Q: What does r²SCAN give for Ba2AgZn [No. 123]?
A: The worst-axis resistivity scaling figure of merit ρ_0 × λ is 13.1 ×10⁻¹⁶ Ω m².

Task: estimate the r²SCAN result for TbMgSn [I4/mmm].
Answer: worst-axis resistivity scaling figure of merit ρ_0 × λ 53.1 ×10⁻¹⁶ Ω m²

Q: What does r²SCAN give for Ac2Ni2In [No. 65]?
A: The worst-axis resistivity scaling figure of merit ρ_0 × λ is 26.9 ×10⁻¹⁶ Ω m².

Q: What does r²SCAN give for VCoAs [No. 189]?
A: The worst-axis resistivity scaling figure of merit ρ_0 × λ is 107 ×10⁻¹⁶ Ω m².

Task: estimate the r²SCAN result for Mg3Ga2Al2 [Immm].
Answer: worst-axis resistivity scaling figure of merit ρ_0 × λ 10.4 ×10⁻¹⁶ Ω m²

Task: estimate the r²SCAN result for BaInSn2 [No. 62].
Answer: worst-axis resistivity scaling figure of merit ρ_0 × λ 82.6 ×10⁻¹⁶ Ω m²

Task: estimate the r²SCAN result for Mg6Zn5In [No. 10].
Answer: worst-axis resistivity scaling figure of merit ρ_0 × λ 9.97 ×10⁻¹⁶ Ω m²

Q: What does r²SCAN give for Y2ScIn [No. 123]?
A: The worst-axis resistivity scaling figure of merit ρ_0 × λ is 25.8 ×10⁻¹⁶ Ω m² and the spin polarisation of the current is 25 %.

Q: What does r2SCAN+U give for Ca3LaMn4O12 [Pm]?
A: The worst-axis resistivity scaling figure of merit ρ_0 × λ is 45.1 ×10⁻¹⁶ Ω m² and the spin polarisation of the current is 100 %.

Task: estimate the r²SCAN result for La2RhGe6 [P-3m1].
Answer: worst-axis resistivity scaling figure of merit ρ_0 × λ 25.0 ×10⁻¹⁶ Ω m²

Q: What does r²SCAN give for Tm3FeSi3 [No. 12]?
A: The worst-axis resistivity scaling figure of merit ρ_0 × λ is 66.8 ×10⁻¹⁶ Ω m².

Q: What does r²SCAN give for Ba2Pd6ZnB [R-3m]?
A: The worst-axis resistivity scaling figure of merit ρ_0 × λ is 26.0 ×10⁻¹⁶ Ω m².

Q: What does r²SCAN give for Ti2Ni3In2 [No. 166]?
A: The worst-axis resistivity scaling figure of merit ρ_0 × λ is 42.5 ×10⁻¹⁶ Ω m².

Q: What does r²SCAN give for TaGa2Al [No. 119]?
A: The worst-axis resistivity scaling figure of merit ρ_0 × λ is 61.0 ×10⁻¹⁶ Ω m².

Q: What does r²SCAN give for Sc3HfNi8 [R3m]?
A: The worst-axis resistivity scaling figure of merit ρ_0 × λ is 18.6 ×10⁻¹⁶ Ω m².

Task: estimate the r²SCAN result for ZrVMo14 [No. 65].
Answer: worst-axis resistivity scaling figure of merit ρ_0 × λ 9.65 ×10⁻¹⁶ Ω m²

Q: What does r²SCAN give for Ir3Te2Se4 [C2/m]?
A: The worst-axis resistivity scaling figure of merit ρ_0 × λ is 107 ×10⁻¹⁶ Ω m².

Q: What does r²SCAN give for Ba8InAl2 [No. 71]?
A: The worst-axis resistivity scaling figure of merit ρ_0 × λ is 93.6 ×10⁻¹⁶ Ω m² and the spin polarisation of the current is 32 %.

Task: estimate the r²SCAN result for WFeNi2 [I-4m2].
Answer: worst-axis resistivity scaling figure of merit ρ_0 × λ 10.1 ×10⁻¹⁶ Ω m² and spin polarisation of the current -1 %

Q: What does r²SCAN give for Nb2CoRh5 [No. 38]?
A: The worst-axis resistivity scaling figure of merit ρ_0 × λ is 23.6 ×10⁻¹⁶ Ω m².

Task: estimate the r²SCAN result for CrRh2Pt8 [No. 12].
Answer: worst-axis resistivity scaling figure of merit ρ_0 × λ 9.11 ×10⁻¹⁶ Ω m² and spin polarisation of the current -37 %

Q: What does r²SCAN give for BaIr4Ga6 [No. 187]?
A: The worst-axis resistivity scaling figure of merit ρ_0 × λ is 26.2 ×10⁻¹⁶ Ω m².